Calculated properties

Bi3AsS3 [#11], conduction-band electrons / HSE06+SOC / S at carrier concentration 1e+18 cm⁻³ and T = 900 K: 6 μV/K / S at carrier concentration 1e+19 cm⁻³ and T = 900 K: -25 μV/K / S at carrier concentration 1e+20 cm⁻³ and T = 900 K: -135 μV/K
dilead oxide sulfate [#12], holes / HSE06+SOC / S at carrier concentration 1e+18 cm⁻³ and T = 900 K: 787 μV/K / S at carrier concentration 1e+19 cm⁻³ and T = 900 K: 589 μV/K / S at carrier concentration 1e+20 cm⁻³ and T = 900 K: 391 μV/K / S at carrier concentration 1e+21 cm⁻³ and T = 900 K: 198 μV/K
SrCa2SbN [#123], holes / r2SCAN+SOC (remark: The undoped crystal's own electrons and holes change the coefficient by 10 μV/K or more up to 10¹⁸ per cm³ at 600 K and up to 10¹⁹ at 900 K, and the second set's often at heavier doping and lower temperature too. Those values hang on the gap, and on giving electrons and holes the same relaxation time. r2SCAN usually makes a gap too narrow. HSE06 gives these bands a gap of 0.87 eV) / S at carrier concentration 1e+18 cm⁻³ and T = 900 K: 74 μV/K / S at carrier concentration 1e+19 cm⁻³ and T = 900 K: 319 μV/K / S at carrier concentration 1e+20 cm⁻³ and T = 900 K: 181 μV/K / S at carrier concentration 1e+21 cm⁻³ and T = 900 K: 87 μV/K
Sr4AsNTe [#63], conduction-band electrons / r2SCAN+SOC (remark: The undoped crystal's own electrons and holes change the coefficient by 10 μV/K or more up to 10¹⁸ per cm³ at 900 K, and the second set's often at heavier doping and lower temperature too. Those values hang on the gap, and on giving electrons and holes the same relaxation time. r2SCAN usually makes a gap too narrow. HSE06 gives these bands a gap of 1.13 eV) / S at carrier concentration 1e+18 cm⁻³ and T = 900 K: -274 μV/K / S at carrier concentration 1e+19 cm⁻³ and T = 900 K: -315 μV/K / S at carrier concentration 1e+20 cm⁻³ and T = 900 K: -146 μV/K
gallium monosulfide [#187], holes / HSE06+SOC / S at carrier concentration 1e+18 cm⁻³ and T = 900 K: 617 μV/K / S at carrier concentration 1e+19 cm⁻³ and T = 900 K: 419 μV/K / S at carrier concentration 1e+20 cm⁻³ and T = 900 K: 223 μV/K
CaS3O10 [#14], conduction-band electrons / r2SCAN+SOC / S at carrier concentration 1e+18 cm⁻³ and T = 900 K: -646 μV/K / S at carrier concentration 1e+19 cm⁻³ and T = 900 K: -448 μV/K / S at carrier concentration 1e+20 cm⁻³ and T = 900 K: -252 μV/K / S at carrier concentration 1e+21 cm⁻³ and T = 900 K: -74 μV/K
YSc3O6 [#206], conduction-band electrons / HSE06+SOC / S at carrier concentration 1e+18 cm⁻³ and T = 900 K: -640 μV/K / S at carrier concentration 1e+19 cm⁻³ and T = 900 K: -442 μV/K / S at carrier concentration 1e+20 cm⁻³ and T = 900 K: -248 μV/K / S at carrier concentration 1e+21 cm⁻³ and T = 900 K: -80 μV/K
strontium disilicide [#212], holes / HSE06+SOC / S at carrier concentration 1e+18 cm⁻³ and T = 900 K: 85 μV/K / S at carrier concentration 1e+19 cm⁻³ and T = 900 K: 88 μV/K / S at carrier concentration 1e+20 cm⁻³ and T = 900 K: 111 μV/K / S at carrier concentration 1e+21 cm⁻³ and T = 900 K: 70 μV/K
LiSbS2 [#15], conduction-band electrons / r2SCAN+SOC (remark: The undoped crystal's own electrons and holes change the coefficient by 10 μV/K or more up to 10¹⁸ per cm³ at 600 K and up to 10¹⁹ at 900 K, and the second set's often at heavier doping and lower temperature too. Those values hang on the gap, and on giving electrons and holes the same relaxation time. r2SCAN usually makes a gap too narrow. HSE06 gives these bands a gap of 0.92 eV) / S at carrier concentration 1e+18 cm⁻³ and T = 900 K: -208 μV/K / S at carrier concentration 1e+19 cm⁻³ and T = 900 K: -444 μV/K / S at carrier concentration 1e+20 cm⁻³ and T = 900 K: -281 μV/K / S at carrier concentration 1e+21 cm⁻³ and T = 900 K: -109 μV/K
CuI [P-3m1], holes / r2SCAN+SOC / S at carrier concentration 1e+18 cm⁻³ and T = 900 K: 695 μV/K / S at carrier concentration 1e+19 cm⁻³ and T = 900 K: 498 μV/K / S at carrier concentration 1e+20 cm⁻³ and T = 900 K: 308 μV/K / S at carrier concentration 1e+21 cm⁻³ and T = 900 K: 164 μV/K
La3AsS6 [#36], holes / r2SCAN+SOC / S at carrier concentration 1e+18 cm⁻³ and T = 900 K: 724 μV/K / S at carrier concentration 1e+19 cm⁻³ and T = 900 K: 526 μV/K / S at carrier concentration 1e+20 cm⁻³ and T = 900 K: 327 μV/K / S at carrier concentration 1e+21 cm⁻³ and T = 900 K: 130 μV/K
double perovskite LiSr2ReO6 [#87], holes / r2SCAN+SOC / S at carrier concentration 1e+18 cm⁻³ and T = 900 K: 879 μV/K / S at carrier concentration 1e+19 cm⁻³ and T = 900 K: 681 μV/K / S at carrier concentration 1e+20 cm⁻³ and T = 900 K: 483 μV/K / S at carrier concentration 1e+21 cm⁻³ and T = 900 K: 285 μV/K
MgHg2CdS4 [#121], conduction-band electrons / HSE06+SOC / S at carrier concentration 1e+18 cm⁻³ and T = 900 K: -412 μV/K / S at carrier concentration 1e+19 cm⁻³ and T = 900 K: -222 μV/K / S at carrier concentration 1e+20 cm⁻³ and T = 900 K: -80 μV/K
Sr2AlSbO6 [Fm-3m], electrons / HSE06+SOC / S at carrier concentration 1e+18 cm⁻³ and T = 900 K: -491 μV/K / S at carrier concentration 1e+19 cm⁻³ and T = 900 K: -295 μV/K / S at carrier concentration 1e+20 cm⁻³ and T = 900 K: -123 μV/K
CsNaS [#129], holes / r2SCAN+SOC / S at carrier concentration 1e+18 cm⁻³ and T = 900 K: 831 μV/K / S at carrier concentration 1e+19 cm⁻³ and T = 900 K: 632 μV/K / S at carrier concentration 1e+20 cm⁻³ and T = 900 K: 436 μV/K / S at carrier concentration 1e+21 cm⁻³ and T = 900 K: 248 μV/K
BaPdS2 [#63], conduction-band electrons / HSE06+SOC / S at carrier concentration 1e+18 cm⁻³ and T = 900 K: -616 μV/K / S at carrier concentration 1e+19 cm⁻³ and T = 900 K: -429 μV/K / S at carrier concentration 1e+20 cm⁻³ and T = 900 K: -254 μV/K / S at carrier concentration 1e+21 cm⁻³ and T = 900 K: -129 μV/K
Cs2Li2GeO4 [#2], conduction-band electrons / r2SCAN+SOC / S at carrier concentration 1e+18 cm⁻³ and T = 900 K: -529 μV/K / S at carrier concentration 1e+19 cm⁻³ and T = 900 K: -332 μV/K / S at carrier concentration 1e+20 cm⁻³ and T = 900 K: -152 μV/K
AgCuAl2Te4 [#121], holes / r2SCAN+SOC (remark: The undoped crystal's own electrons and holes change the coefficient by 10 μV/K or more up to 10¹⁸ per cm³ at 900 K, and the second set's often at heavier doping and lower temperature too. Those values hang on the gap, and on giving electrons and holes the same relaxation time. r2SCAN usually makes a gap too narrow. HSE06 gives these bands a gap of 1.30 eV) / S at carrier concentration 1e+18 cm⁻³ and T = 900 K: 568 μV/K / S at carrier concentration 1e+19 cm⁻³ and T = 900 K: 443 μV/K / S at carrier concentration 1e+20 cm⁻³ and T = 900 K: 261 μV/K / S at carrier concentration 1e+21 cm⁻³ and T = 900 K: 123 μV/K
Ba2WS5 [#107], holes / HSE06+SOC / S at carrier concentration 1e+18 cm⁻³ and T = 900 K: 655 μV/K / S at carrier concentration 1e+19 cm⁻³ and T = 900 K: 467 μV/K / S at carrier concentration 1e+20 cm⁻³ and T = 900 K: 277 μV/K / S at carrier concentration 1e+21 cm⁻³ and T = 900 K: 130 μV/K
La4Se7S [P1], holes / r2SCAN+SOC (remark: The undoped crystal's own electrons and holes change the coefficient by 10 μV/K or more up to 10¹⁹ per cm³ at 600 K and up to 10¹⁹ at 900 K, and the second set's often at heavier doping and lower temperature too. Those values hang on the gap, and on giving electrons and holes the same relaxation time. r2SCAN usually makes a gap too narrow) / S at carrier concentration 1e+18 cm⁻³ and T = 900 K: 177 μV/K / S at carrier concentration 1e+19 cm⁻³ and T = 900 K: 279 μV/K / S at carrier concentration 1e+20 cm⁻³ and T = 900 K: 250 μV/K / S at carrier concentration 1e+21 cm⁻³ and T = 900 K: 68 μV/K
Ba5BiSbO2 [#123], conduction-band electrons / HSE06+SOC / S at carrier concentration 1e+18 cm⁻³ and T = 900 K: -225 μV/K / S at carrier concentration 1e+19 cm⁻³ and T = 900 K: -285 μV/K / S at carrier concentration 1e+20 cm⁻³ and T = 900 K: -128 μV/K
barium bromate [#15], conduction-band electrons / r2SCAN+SOC / S at carrier concentration 1e+18 cm⁻³ and T = 900 K: -751 μV/K / S at carrier concentration 1e+19 cm⁻³ and T = 900 K: -553 μV/K / S at carrier concentration 1e+20 cm⁻³ and T = 900 K: -354 μV/K / S at carrier concentration 1e+21 cm⁻³ and T = 900 K: -157 μV/K
In2AlAsSe3 [#8], conduction-band electrons / HSE06+SOC / S at carrier concentration 1e+18 cm⁻³ and T = 900 K: -409 μV/K / S at carrier concentration 1e+19 cm⁻³ and T = 900 K: -221 μV/K / S at carrier concentration 1e+20 cm⁻³ and T = 900 K: -95 μV/K
Ca3BiSb [Pmmn], holes / HSE06+SOC / S at carrier concentration 1e+18 cm⁻³ and T = 900 K: 306 μV/K / S at carrier concentration 1e+19 cm⁻³ and T = 900 K: 347 μV/K / S at carrier concentration 1e+20 cm⁻³ and T = 900 K: 175 μV/K / S at carrier concentration 1e+21 cm⁻³ and T = 900 K: 63 μV/K
Rh8Zn5B4 [#65], holes / r2SCAN+SOC (remark: The undoped crystal's own electrons and holes change the coefficient by 10 μV/K or more up to 10²¹ per cm³ at 300 K, up to 10²¹ at 600 K and up to 10²¹ at 900 K, and the second set's often at heavier doping and lower temperature too. Those values hang on the overlap, and on giving electrons and holes the same relaxation time. r2SCAN can close a real gap) / S at carrier concentration 1e+18 cm⁻³ and T = 900 K: 9 μV/K / S at carrier concentration 1e+19 cm⁻³ and T = 900 K: 9 μV/K / S at carrier concentration 1e+20 cm⁻³ and T = 900 K: 9 μV/K / S at carrier concentration 1e+21 cm⁻³ and T = 900 K: 7 μV/K
Rb2CdO2 [Pbcn], holes / r2SCAN+SOC (remark: The holes are so heavy that they may hop rather than move in bands, which the calculation assumes) / S at carrier concentration 1e+18 cm⁻³ and T = 900 K: 870 μV/K / S at carrier concentration 1e+19 cm⁻³ and T = 900 K: 672 μV/K / S at carrier concentration 1e+20 cm⁻³ and T = 900 K: 474 μV/K / S at carrier concentration 1e+21 cm⁻³ and T = 900 K: 276 μV/K
Sr3AlAs3 [#64], holes / r2SCAN+SOC (remark: The undoped crystal's own electrons and holes change the coefficient by 10 μV/K or more up to 10¹⁸ per cm³ at 900 K, and the second set's often at heavier doping and lower temperature too. Those values hang on the gap, and on giving electrons and holes the same relaxation time. r2SCAN usually makes a gap too narrow. HSE06 gives these bands a gap of 1.52 eV) / S at carrier concentration 1e+18 cm⁻³ and T = 900 K: 700 μV/K / S at carrier concentration 1e+19 cm⁻³ and T = 900 K: 517 μV/K / S at carrier concentration 1e+20 cm⁻³ and T = 900 K: 322 μV/K / S at carrier concentration 1e+21 cm⁻³ and T = 900 K: 146 μV/K
SrP2 [#14], holes / HSE06+SOC / S at carrier concentration 1e+18 cm⁻³ and T = 900 K: 674 μV/K / S at carrier concentration 1e+19 cm⁻³ and T = 900 K: 477 μV/K / S at carrier concentration 1e+20 cm⁻³ and T = 900 K: 283 μV/K / S at carrier concentration 1e+21 cm⁻³ and T = 900 K: 124 μV/K
MgCd2Se3 [#44], holes / HSE06+SOC / S at carrier concentration 1e+18 cm⁻³ and T = 900 K: 701 μV/K / S at carrier concentration 1e+19 cm⁻³ and T = 900 K: 503 μV/K / S at carrier concentration 1e+20 cm⁻³ and T = 900 K: 309 μV/K / S at carrier concentration 1e+21 cm⁻³ and T = 900 K: 142 μV/K
Ge2TeSe [R3m], electrons / r2SCAN+SOC (remark: The undoped crystal's own electrons and holes change the coefficient by 10 μV/K or more up to 10¹⁸ per cm³ at 300 K, up to 10¹⁹ at 600 K and up to 10²⁰ at 900 K, and the second set's often at heavier doping and lower temperature too. Those values hang on the gap, and on giving electrons and holes the same relaxation time. r2SCAN usually makes a gap too narrow. HSE06 gives these bands a gap of 0.30 eV) / S at carrier concentration 1e+18 cm⁻³ and T = 900 K: -92 μV/K / S at carrier concentration 1e+19 cm⁻³ and T = 900 K: -120 μV/K / S at carrier concentration 1e+20 cm⁻³ and T = 900 K: -202 μV/K / S at carrier concentration 1e+21 cm⁻³ and T = 900 K: -95 μV/K
lithium tetrafluoroaurate [#15], conduction-band electrons / HSE06+SOC / S at carrier concentration 1e+18 cm⁻³ and T = 900 K: -856 μV/K / S at carrier concentration 1e+19 cm⁻³ and T = 900 K: -657 μV/K / S at carrier concentration 1e+20 cm⁻³ and T = 900 K: -459 μV/K / S at carrier concentration 1e+21 cm⁻³ and T = 900 K: -259 μV/K
ordered Ba0.5Sr0.5F2 [#141], holes / HSE06+SOC (remark: The holes are so heavy that they may hop rather than move in bands, which the calculation assumes) / S at carrier concentration 1e+18 cm⁻³ and T = 900 K: 907 μV/K / S at carrier concentration 1e+19 cm⁻³ and T = 900 K: 709 μV/K / S at carrier concentration 1e+20 cm⁻³ and T = 900 K: 510 μV/K / S at carrier concentration 1e+21 cm⁻³ and T = 900 K: 312 μV/K